First-principles data

1. SrMg4 [I4/m, tetragonal]: r²SCAN magnitude of the Mg quadrupole coupling constant 1.80 MHz, highest Mg NQR frequency 0.504 MHz
2. Pd8Ga2Ge [Immm, orthorhombic]: r²SCAN magnitude of the Ge quadrupole coupling constant 12.8 MHz, highest Ge NQR frequency 2.13 MHz
3. CuScSnTe3 [Pnma, orthorhombic]: r2SCAN+rVV10 magnitude of the Sc quadrupole coupling constant 5.42 MHz, highest Sc NQR frequency 1.10 MHz, principal EFG component Vzz at the Sn site 3.36 ×10²¹ V/m², ηQ(Sn) 0.27
4. PbCoHBP2O9 [P-1, triclinic]: r2SCAN+U magnitude of the B quadrupole coupling constant 0.466 MHz, highest B NQR frequency 0.250 MHz
5. LaY6Sc2 [P-62m, hexagonal]: r²SCAN magnitude of the Sc quadrupole coupling constant 0.603 MHz, highest Sc NQR frequency 0.129 MHz
6. SrCaNi(PO4)2 [P-1, triclinic]: r2SCAN+U magnitude of the Ca quadrupole coupling constant 2.49 MHz, highest Ca NQR frequency 0.527 MHz, principal EFG component Vzz at the Ni site 7.58 ×10²¹ V/m², ηQ(Ni) 0.18, magnitude of the Ni quadrupole coupling constant 29.7 MHz, highest Ni NQR frequency 14.9 MHz
7. C10H13Br2N [Fdd2, orthorhombic]: r2SCAN+rVV10 magnitude of the Br quadrupole coupling constant 523 MHz, highest Br NQR frequency 262 MHz
8. Zr3Zn3N [Fd-3m, cubic]: r²SCAN magnitude of the N quadrupole coupling constant 0.276 MHz, highest N NQR frequency 0.207 MHz
9. C15H13NO5S [P-1, triclinic]: r2SCAN+rVV10 magnitude of the S quadrupole coupling constant 30.6 MHz, highest S NQR frequency 15.4 MHz
10. Ag3Zn3Al [P63/m, hexagonal]: r²SCAN magnitude of the Al quadrupole coupling constant 2.48 MHz, highest Al NQR frequency 0.745 MHz
11. Cs2CaP2O6 [R-3m, rhombohedral]: r²SCAN magnitude of the O quadrupole coupling constant 5.05 MHz, highest O NQR frequency 1.49 MHz
12. Ca2Rh4ZnSn3 [P-4m2, tetragonal]: r²SCAN magnitude of the Zn quadrupole coupling constant 4.84 MHz, highest Zn NQR frequency 1.45 MHz